Computed values

1. Co3O5 in P-1: PBE+U cell volume V (16 atoms) 145.0 Å³
2. Ca2ZnH3O3F3 in Cm: SevenNet-0+D3(BJ) (machine-learned potential) unit cell volume (Z = 2) 313.5 Å³